Simulation summary

RhCo2 (C2/m) was studied in r2SCAN, where its volume dependence of the magnetic moment, ∂ln m/∂ln V equals 0.59 and its bulk modulus (K) equals 209 GPa.